DFT results

Ni₅ScB₂ (space group Immm, no. 71) | r2SCAN meta-GGA | volume of the unit cell (Z = 2): 166.6 Å³
NaLiS (space group P4/nmm) | HSE06+D3 | cell volume V: 95.88 Å³ | number of atoms in the cell: 6
AlLi₅H₂F₆ (space group P4₃32, no. 212) | r2SCAN meta-GGA | unit-cell volume: 530.9 Å³ | number of atoms in the cell: 56
MgScS2I (space group I-4m2) | PET-MAD-S 1.6+D3(BJ) (machine-learned potential) | cell volume: 263.8 Å³ | number of formula units Z: 2